crystal & functional & remark & result \\
\hline
amorphous La83Hf17 oxide & r²SCAN+rVV10 & a learned potential made the glass & mean Born effective charge (BEC) on hafnium atoms 4.69 e; mean Born effective charge (BEC) on lanthanum atoms 4.11 e; mean Born effective charge (BEC) on oxygen atoms -2.65 e \\
amorphous Se$_{0.67}$S$_{0.24}$Ge$_{0.09}$ & r²SCAN+rVV10 & a learned potential made the glass & mean Born effective charge (BEC) on germanium atoms 2.39 e; mean Born effective charge (BEC) on sulfur atoms -0.56 e; mean Born effective charge (BEC) on selenium atoms -0.13 e \\
amorphous Sn64Zr30Zn6 oxide & r²SCAN+rVV10 & a learned potential made the glass & mean Born effective charge (BEC) on oxygen atoms -2.22 e; mean Born effective charge (BEC) on tin atoms 4.16 e; mean Born effective charge (BEC) on zinc atoms 2.28 e; mean Born effective charge (BEC) on zirconium atoms 5.03 e \\
amorphous Si$_{0.52}$B$_{0.48}$O$_{1.76}$ & r²SCAN+rVV10 & a learned potential made the glass; the cells have voids & mean Born effective charge (BEC) on boron atoms 2.18 e; mean Born effective charge (BEC) on oxygen atoms -1.55 e; mean Born effective charge (BEC) on silicon atoms 3.21 e \\